{"compound": "hcp columbium", "space_group": "P63/mmc", "method": "PBE", "unit cell volume (2 atoms) [Å³]": 37.19}